{"formula": "Cu2Zn3O5", "sg": "#160", "xc": "LDA", "remark": "doubtful", "unit cell volume (hexagonal axes) [Å³]": 335.5, "number of atoms in the cell": 30}
{"formula": "Cs2Li2CuGaSe4", "sg": "#21", "xc": "r²SCAN", "unit cell volume (20 atoms) [Å³]": 524.0, "volume per atom [Å³]": 26.20}
{"formula": "MgPd7Sb2As2", "sg": "#12", "xc": "GGA-PBEsol", "remark": "doubtful: it relaxed to a cell whose proportions differ from the given one's by over 8%", "unit cell volume (24 atoms) [Å³]": 447.2}
{"formula": "zinc-blende MgTe", "xc": "PET-MAD-S 1.6 (machine-learned potential)", "unit cell volume (8 atoms) [Å³]": 269.8}
{"formula": "α-Dy2S3", "xc": "HSE06+D3", "unit cell volume [Å³]": 407.6, "number of atoms in the cell": 20}
{"formula": "SnAs2Se4", "sg": "#166", "xc": "rVV10", "unit cell volume (hexagonal axes, Z = 3) [Å³]": 530.0}
{"formula": "HfZr4In", "sg": "#65", "xc": "r²SCAN", "unit cell volume (12 atoms) [Å³]": 271.1, "volume per atom [Å³]": 22.59}
{"formula": "Ge2SiAs2", "sg": "C2/m", "xc": "r2SCAN0", "unit cell volume [Å³]": 990.4, "number of atoms in the cell": 40}
{"formula": "LaMo2C2", "sg": "#139", "xc": "HSE", "unit cell volume (Z = 2) [Å³]": 149.6}
{"formula": "NaAu", "sg": "Fd-3m", "xc": "PET-OMat-S (machine-learned potential)", "unit cell volume [Å³]": 330.0, "number of formula units Z": 8}
{"formula": "Cd5HgSTe5", "sg": "#25", "xc": "HSE", "unit cell volume (12 atoms) [Å³]": 402.2}
{"formula": "MnCuTe2", "sg": "#164", "xc": "GGA-PBE", "unit cell volume (4 atoms) [Å³]": 87.87}